With r2SCAN meta-GGA, we obtain for CaIr2Al2 (P4/mbm) a lightness (L*) of 78, an a* of -4, a b* value of 8 and a CIELAB chroma of 8.
Calculations on MgPt2In2 (Pmmn) with r2SCAN meta-GGA yield a lightness (L*) of 84, an a* of 0.00, a b* value of 20 and a CIELAB chroma of 20.
Calculations on BaPd4P2 (P42/mnm) with r2SCAN meta-GGA yield a lightness (L*) of 72, an a* of 1, a b* value of 4 and a CIELAB chroma of 4.
With r2SCAN meta-GGA, we obtain for ZrPd6Sb (P4/mmm) a lightness (L*) of 81, an a* of -3, a b* value of -1 and a CIELAB chroma of 4.
Calculations on Ni8ZnGe2 (Immm) with r2SCAN meta-GGA yield a lightness (L*) of 82, an a* of 0.00, a b* value of 10 and a CIELAB chroma of 10.
Calculations on Ba2Pd6InGe (C2/m) with r2SCAN meta-GGA yield a lightness (L*) of 77, an a* of 0.00, a b* value of -3 and a CIELAB chroma of 3.
With r2SCAN meta-GGA, we obtain for Y6Rh2In (Immm) a lightness (L*) of 79, an a* of -4, a b* value of 5 and a CIELAB chroma of 7.
Calculations on Sr2NiRuIn4 (Amm2) with r2SCAN meta-GGA yield a lightness (L*) of 75, an a* of 7, a b* value of 3 and a CIELAB chroma of 8.
With r2SCAN meta-GGA, we obtain for Pd2Pt5Zn2 (C2/m) a lightness (L*) of 86, an a* of 1, a b* value of 4 and a CIELAB chroma of 4.
Calculations on WRu4Ga3 (R-3m) with r2SCAN meta-GGA yield a lightness (L*) of 78, an a* of -1, a b* value of -1 and a CIELAB chroma of 2.
Calculations on Pd7AuTe2 (I4/mmm) with r2SCAN meta-GGA yield a lightness (L*) of 82, an a* of -2, a b* value of 5 and a CIELAB chroma of 5.
With r2SCAN meta-GGA, we obtain for CaMgAu2Al2 (P-3m1) a lightness (L*) of 80, an a* of 7, a b* value of 8 and a CIELAB chroma of 11.
Calculations on Mg2HfZr4 (Cmmm) with r2SCAN meta-GGA yield a lightness (L*) of 83, an a* of 2, a b* value of 3 and a CIELAB chroma of 4.
Calculations on CaCoGa4 (Pmma) with r2SCAN meta-GGA yield a lightness (L*) of 82, an a* of 0.00, a b* value of 3 and a CIELAB chroma of 3.
Calculations on Pd8PtZn2 (C2/m) with r2SCAN meta-GGA yield a lightness (L*) of 85, an a* of 0.00, a b* value of 4 and a CIELAB chroma of 4.
With r2SCAN meta-GGA, we obtain for Mg6RhIn (R-3m) a lightness (L*) of 86, an a* of 2, a b* value of 1 and a CIELAB chroma of 2.
With r2SCAN meta-GGA, we obtain for ScTi3Sn2N2 (P3m1) a lightness (L*) of 77, an a* of -2, a b* value of 6 and a CIELAB chroma of 6.
With r2SCAN meta-GGA, we obtain for Ag4Au8Ga (Pmm2) a lightness (L*) of 93, an a* of -5, a b* value of 23 and a CIELAB chroma of 23.
With r2SCAN meta-GGA, we obtain for Zr3SnN (Cmcm) a lightness (L*) of 74, an a* of 2, a b* value of 3 and a CIELAB chroma of 3.
Calculations on LaTiAs2 (R-3m) with r2SCAN meta-GGA yield a lightness (L*) of 72, an a* of 0.00, a b* value of -1 and a CIELAB chroma of 1.
Calculations on Zr3NbAl2C2 (P3m1) with r2SCAN meta-GGA yield a lightness (L*) of 72, an a* of 2, a b* value of -2 and a CIELAB chroma of 3.
With r2SCAN meta-GGA, we obtain for CaNiGeN (P4/nmm) a lightness (L*) of 67, an a* of -6, a b* value of 9 and a CIELAB chroma of 11.
Calculations on Ca2Rh2Ge (C2/c) with r2SCAN meta-GGA yield a lightness (L*) of 77, an a* of -1, a b* value of 1 and a CIELAB chroma of 2.
With r2SCAN meta-GGA, we obtain for La3InGa2 (P4/mmm) a lightness (L*) of 83, an a* of -5, a b* value of 1 and a CIELAB chroma of 5.